Calculations on monoclinic Rb2GaAlSn4 intermetallic [Cc] with r²SCAN yield a unit cell volume of 981.4 Å³ and a number of formula units Z of 4. With MACE-MPA-0 (machine-learned potential), we obtain for MgIrAgIn [P-43m] a cell volume of 279.1 Å³ and a number of formula units Z of 4. With r²SCAN, we obtain for tetragonal VNi12CuZn2 intermetallic [P4/mmm] a volume of the conventional unit cell of 173.9 Å³ and a number of atoms in the cell of 16. With r²SCAN, we obtain for orthorhombic Cd4S3Te [Pmm2] a volume of the conventional unit cell of 221.0 Å³ and a number of formula units Z of 1. Calculations on orthorhombic lead cadmium tin selenide (PbCdSn2Se4) [Pmmm] with GGA-PBEsol yield a unit cell volume of 206.3 Å³ and a number of atoms in the cell of 8. Calculations on orthorhombic lanthanum indium gallium germanide (La6In2GaGe) [F222] with r2SCAN+SOC yield a unit cell volume (40 atoms) of 1207 Å³. Calculations on monoclinic titanium tantalum carbide (Ti5TaC4) [C2/m] with r²SCAN yield a cell volume (20 atoms) of 245.2 Å³. Calculations on orthorhombic NbHfAl intermetallic [Imma] with OFR2 yield a cell volume V of 222.5 Å³ and a number of atoms in the cell of 12. Calculations on tetragonal iridium vanadium oxide (IrVO4) [P-421m] with GGA-PBE yield a unit cell volume (12 atoms) of 125.6 Å³. With r2SCAN+SOC, we obtain for Cu8SnSi [P4/m] a unit cell volume (10 atoms) of 125.2 Å³. With r²SCAN, we obtain for monoclinic Ag7Zn(P2O7)4 [C2] a volume of the unit cell of 1087 Å³, a number of atoms in the cell of 88 and a volume per atom of 12.35 Å³. With PET-OMat-S (machine-learned potential), we obtain for Ti6CSe2 [C2/m] a cell volume V of 269.5 Å³ and a number of atoms in the cell of 18.